Calculated properties

compound; symmetry; method; CIE 1976 lightness; a* (CIELAB colour); color parameter b*; CIELAB chroma C*
LaPtAl; Pbcm; r²SCAN; 78; 1; 1; 2
TbOs2Si2; I4/mmm, no. 139; r²SCAN; 67; 2; 1; 2
Ca2ZnBiN; P4/mmm; r²SCAN; 68; -2; -5; 5
HoPd3S4; Pm-3n, no. 223; r²SCAN; 69; 4; 3; 5
Ni4PdPt4; I4/mmm, no. 139; r²SCAN; 87; -1; 5; 5
Zr6Ru5Al7; P63/mcm; r²SCAN; 79; 1; 4; 5
Sr5Au2N2; C2/m; r²SCAN+rVV10; 68; 0.00; 12; 12
Ba2Sr4As3O2; I4/mmm, no. 139; r²SCAN+rVV10; 48; 2; -14; 14